First-principles data

According to PBE, TaMo4 in Fmmm has a volume of the unit cell (Z = 4) of 324.7 Å³.
According to r²SCAN, LaLu3S4F4 in Imm2 has a unit cell volume of 406.0 Å³, a number of atoms in the cell of 24 and a volume per atom of 16.92 Å³.
At the PBEsol level, defect chalcopyrite HgAl2Se4 in I-4 shows a volume of the conventional unit cell (14 atoms) of 354.8 Å³.
According to EAM (force field), TiW6 intermetallic in Fmmm has a cell volume (Z = 4) of 450.5 Å³ and a volume per atom of 16.09 Å³.
According to r²SCAN, Ca2LuY2Co5C5 in P4_2/mmc has a unit cell volume (30 atoms) of 463.5 Å³.
According to BEEF-vdW, YGaI4 (yttrium gallium iodide) in C2/m has a unit-cell volume of 543.1 Å³ and a number of formula units Z of 2.
At the PET-MAD-S 1.6 (machine-learned potential) level, AgInTe2 (silver indium telluride) in P-4m2 shows a conventional cell volume of 136.0 Å³ and a number of formula units Z of 1.
According to r²SCAN, Fe5Ni7 intermetallic in P4/mmm has a cell volume V (Z = 1) of 132.7 Å³.
At the rev-vdW-DF2 level, V2Hf2S5Se3 in Pm shows a unit-cell volume of 246.4 Å³ and a number of formula units Z of 1.
According to MACE-MPA-0 (machine-learned potential), Ag4In4TeSe7 in P1 has a volume of the unit cell of 480.3 Å³ and a number of formula units Z of 1.
According to PBEsol, Ni2Co3In3 intermetallic in P-62m has a cell volume V of 116.6 Å³, a number of formula units Z of 1 and a volume per atom of 14.58 Å³.
At the r²SCAN level, LiMn6Ga2Sn4 intermetallic in P6/mmm shows a unit-cell volume of 231.8 Å³, a number of formula units Z of 1 and a volume per atom of 17.83 Å³.
At the MACE-MPA-0 (machine-learned potential) level, CoCuAl2 intermetallic in P3m1 shows a cell volume (Z = 3) of 160.2 Å³.
At the PBEsol level, ZrCoZn intermetallic in P2_1/m shows a volume of the unit cell (6 atoms) of 89.20 Å³.
At the SevenNet-0 (machine-learned potential) level, MoCr2Ge (molybdenum chromium germanide) in Ama2 shows a volume of the conventional unit cell (Z = 4) of 211.4 Å³ and a volume per atom of 13.21 Å³.
At the OFR2 level, HfGe (hafnium germanide) in Pnma shows a unit cell volume of 142.6 Å³ and a number of formula units Z of 4.
According to r²SCAN, La3Ga intermetallic in Pm-3m has a unit cell volume of 120.0 Å³ and a number of formula units Z of 1.
According to PBEsol, BaPbZrHfO6 in Pmmm has a conventional cell volume of 142.8 Å³ and a number of formula units Z of 1.
According to PW91, In2AlN3 (indium aluminum nitride) in Immm has a cell volume (Z = 2) of 138.8 Å³.
According to r²SCAN, Ni4ZnAs3 (nickel zinc arsenide) in P-6m2 has a cell volume (Z = 1) of 111.3 Å³.
At the r²SCAN level, MgRhIrZn intermetallic in F-43m shows a unit cell volume of 224.2 Å³ and a number of formula units Z of 4.
At the HSE06 level, SmAgZnP2 in P3m1 shows a cell volume V of 99.95 Å³ and a number of formula units Z of 1.
According to r2SCAN+U, Gd2U14O31 in Fmm2 has a unit cell volume of 2634 Å³ and a number of formula units Z of 4.
According to PBEsol, BeBr2 (beryllium bromide) in P3_121 has a unit cell volume of 224.0 Å³ and a number of atoms in the cell of 9.